Calculations on Cs$_3$Ag$_3$Bi$_2$ (space group R$\bar{3}$m) with r2SCAN+rVV10 yield a unit-cell volume (hexagonal axes, Z = 3) of 895.9 Å³.
Calculations on In8P7Sb (space group P-4m2) with HISS+SOC yield a unit-cell volume of 418.9 Å³ and a number of formula units Z of 1.
With rSCAN, we obtain for δ-VN a unit-cell volume (8 atoms) of 68.99 Å³.
Calculations on CaPtSn (space group Pnma) with r²SCAN yield a unit-cell volume (12 atoms) of 268.6 Å³ and a volume per atom of 22.38 Å³.
Calculations on hexagonal La$_2$O$_3$ with r2SCAN+rVV10 yield a unit-cell volume of 81.20 Å³ and a number of atoms in the cell of 5.
Calculations on Hg$_3$Se$_2$Te (space group Imm2) with optB88-vdW yield a unit-cell volume (12 atoms) of 398.7 Å³.
With SevenNet-0 (machine-learned potential), we obtain for BaFe$_2$OS$_2$ (space group Pmmn) a unit-cell volume (12 atoms) of 272.3 Å³ and a volume per atom of 22.69 Å³.
Calculations on C$_{16}$H$_{10}$O$_4$S$_{10}$ (space group P$\bar{1}$) with rVV10 yield a unit-cell volume (Z = 2) of 1057 Å³ and a volume per atom of 13.22 Å³.
Calculations on K2AuSbCl6 (space group Fm-3m) with PET-OMat-S (machine-learned potential) yield a unit-cell volume (Z = 4) of 1219 Å³ and a volume per atom of 30.47 Å³.
With PBEsol, we obtain for TiWRu2Si4 (space group P2/m) a unit-cell volume (Z = 1) of 110.5 Å³ and a volume per atom of 13.81 Å³.
Calculations on ZnSb2O6 (space group P42/mnm) with revPBE+D3 yield a unit-cell volume of 208.3 Å³ and a number of formula units Z of 2.
Calculations on BaPbZr2O6 (space group Amm2) with MACE-MPA-0 (machine-learned potential) yield a unit-cell volume of 306.8 Å³ and a number of formula units Z of 2.
With r2SCAN+D4, we obtain for Sb$_2$OCl$_8$ (space group P$\bar{1}$) a unit-cell volume of 609.4 Å³ and a number of formula units Z of 2.
With HISS, we obtain for La$_4$AsSe$_7$ (space group P$\bar{4}$m2) a unit-cell volume of 305.3 Å³ and a number of formula units Z of 1.
Calculations on NiAs-type CoSe (space group P63/mmc) with r²SCAN yield a unit-cell volume (Z = 2) of 62.60 Å³ and a volume per atom of 15.65 Å³.
With r²SCAN, we obtain for Sc$_3$Ni$_2$Al (space group Fd$\bar{3}$m) a unit-cell volume (Z = 16) of 1610 Å³ and a volume per atom of 16.77 Å³.
Calculations on Bi2InTe4 (space group R-3m) with rev-vdW-DF2 yield a unit-cell volume (hexagonal axes) of 701.2 Å³, a number of formula units Z of 3 and a volume per atom of 33.39 Å³.
With MACE-MPA-0 (machine-learned potential), we obtain for TaW$_5$ (space group Cmmm) a unit-cell volume of 196.1 Å³, a number of formula units Z of 2 and a volume per atom of 16.34 Å³.
Calculations on IrO$_2$ (space group Pa$\bar{3}$) with optB88-vdW yield a unit-cell volume (Z = 4) of 118.8 Å³ and a volume per atom of 9.901 Å³.
With r2SCAN+rVV10, we obtain for La2PbSi2 (space group Cmmm) a unit-cell volume of 258.8 Å³ and a number of atoms in the cell of 10.
Calculations on Se3S (space group P1) with HSE06+D3 yield a unit-cell volume of 123.4 Å³, a number of formula units Z of 1 and a volume per atom of 30.85 Å³.
With BEEF-vdW, we obtain for Ti6O (space group P-31m) a unit-cell volume of 107.6 Å³ and a number of formula units Z of 1.
With r2SCAN+D4, we obtain for AgTe (space group Pmmn) a unit-cell volume of 103.3 Å³ and a number of atoms in the cell of 4.
Calculations on BiCoO$_3$ (space group Pnma) with PBEsol yield a unit-cell volume of 215.8 Å³, a number of formula units Z of 4 and a volume per atom of 10.79 Å³.